Formula, Space group, lab value, Method, K0 [GPa]
TaCo₂Ag, "P4/mmm, No. 123", -, MACE-MPA-0 (machine-learned potential), 209
Y2ZnHg, Fm-3m, -, PBEsol, 71
L12 Pt₃Sn, "Pm3̄m, No. 221", -, PBEsol, 232
ordered HgS₀.₅Se₀.₅, "P3m1, No. 156", -, PBEsol, 55
In3BP4, P-43m, -, PET-OMat-S (machine-learned potential), 74
AgTaS₃, "Cmcm, No. 63", -, r2SCAN, 93
Cd3(AsO4)2, P-1, -, r2SCAN, 50
wurtzite aluminium antimonide, -, "AlSb (zincblende, F-43m): bulk modulus = 58 GPa", PET-OMAD-S (machine-learned potential), 52
Nb₄MoOs₃, "Im3̄m, No. 229", -, PBE, 258
IrInSb, "F4̄3m, No. 216", -, r2SCAN, 127
half-Heusler MgNiBi, "F4̄3m, No. 216", -, PBEsol, 76
B₆PSb₅, "P3m1, No. 156", -, LDA, 117
half-Heusler ZrCoAs, -, -, LDA, 178
RaCdTl, P63/mmc, -, r2SCAN, 26
full-Heusler LuNi₂Sn, -, -, PBEsol, 134
ZrOs, Pm-3m, -, PET-OMAD-S (machine-learned potential), 206